r2SCAN run on ZrWRe2N6 [Ama2, no. 40] finished: cell volume V = 460.4 Å³, number of formula units Z = 4, volume per atom = 11.51 Å³
r2SCAN run on MnFe4NSe4 [P2/c, no. 13] finished: cell volume V (20 atoms) = 442.6 Å³, volume per atom = 22.13 Å³
r2SCAN run on YLaAl2Si2 [P-3m1] finished: cell volume V = 129.9 Å³, number of formula units Z = 1
PBE run on FeCoB2 [Pmn21, no. 31] finished: cell volume V = 62.95 Å³, number of atoms in the cell = 8
PET-OMat-S+D3(BJ) (machine-learned potential) run on zinc-blende GaSb [F-43m] finished: cell volume V (Z = 4) = 230.3 Å³
PET-MAD-S 1.6 (machine-learned potential) run on NaRa2O6Cl [Fm-3m] finished: cell volume V (40 atoms) = 535.9 Å³
PBE run on Pb3C2Ge [P3m1, no. 156] finished: cell volume V (6 atoms) = 141.8 Å³
HSE06 run on Mo2RhAg [Pmmm, no. 47] finished: cell volume V (Z = 1) = 60.27 Å³, volume per atom = 15.07 Å³
PBEsol run on Mg4ZnO5 [R-3m] finished: cell volume V (hexagonal axes, 30 atoms) = 282.4 Å³
r2SCAN run on barium peroxide (BaO2) [Cmce, no. 64] finished: cell volume V (48 atoms) = 846.7 Å³
HSE06 run on ordered Al0.25In0.25Ga0.5As0.75Sb0.25 [Amm2, no. 38] finished: cell volume V (16 atoms) = 412.5 Å³, volume per atom = 25.78 Å³
PBEsol run on LuNbO4 [P-4m2] finished: cell volume V = 66.36 Å³, number of atoms in the cell = 6
PBE+D3(BJ) run on K2S [Fm-3m] finished: cell volume V (12 atoms) = 394.2 Å³
WC run on Na2Fe2OSe2 [I4/mmm, no. 139] finished: cell volume V = 241.8 Å³, number of formula units Z = 2
r2SCAN run on pyrite-type silicon diphosphide [Pa-3, no. 205] finished: cell volume V (Z = 4) = 187.7 Å³
PET-OMat-S (machine-learned potential) run on Ba2SnTeS6 [Pmn21, no. 31] finished: cell volume V = 551.1 Å³, number of formula units Z = 2
PBE run on BeB5P3 [R3m, no. 160] finished: cell volume V (hexagonal axes, Z = 3) = 277.8 Å³, volume per atom = 10.29 Å³
HISS run on SmNiSi [I41md, no. 109] finished: cell volume V (Z = 4) = 224.5 Å³, volume per atom = 18.71 Å³
PBE run on NiRuAl2 [Fm-3m, no. 225] finished: cell volume V (16 atoms) = 205.3 Å³, volume per atom = 12.83 Å³
r2SCAN run on Sc4B [R-3m, no. 166] finished: cell volume V (hexagonal axes, 30 atoms) = 607.2 Å³, volume per atom = 20.24 Å³
LAK run on Sn2PbSi [R3m, no. 160] finished: cell volume V (hexagonal axes) = 420.0 Å³, number of atoms in the cell = 12
r2SCAN+rVV10, at 300 K with vibrations run on B1 strontium selenide finished: cell volume V (8 atoms) = 246.4 Å³, volume per atom = 30.80 Å³
r2SCAN run on alpha-molybdenum disilicide finished: cell volume V = 80.16 Å³, number of atoms in the cell = 6, volume per atom = 13.36 Å³
r2SCAN+rVV10 run on La5Ni2PtGa2Si3BrF [P-3m1, no. 164] finished: cell volume V (Z = 2) = 672.9 Å³
r2SCAN+rVV10 run on CsPb10ScHfO24 [Cm, no. 8] finished: cell volume V = 1228 Å³, number of atoms in the cell = 74
PBE run on PbZnTe2 [P-4m2, no. 115] finished: cell volume V (4 atoms) = 153.0 Å³
rVV10 run on HfMo3S6Te2 [P3m1, no. 156] finished: cell volume V (12 atoms) = 255.2 Å³
r2SCAN+SOC run on MgRuGa [Cmcm, no. 63] finished: cell volume V = 188.5 Å³, number of formula units Z = 4, volume per atom = 15.71 Å³
PBEsol run on copper(I) sulfide (Cu2S) [P43212, no. 96] finished: cell volume V (Z = 4) = 169.2 Å³
r2SCAN run on Sc3MnGa3Si2 [P-62m] finished: cell volume V = 151.6 Å³, number of formula units Z = 1
r2SCAN run on potassium hexachlorotantalate(V) (KTaCl6) [P312, no. 149] finished: cell volume V (Z = 1) = 257.2 Å³
r2SCAN run on double perovskite strontium copper tellurate finished: cell volume V = 251.2 Å³, number of atoms in the cell = 20, volume per atom = 12.56 Å³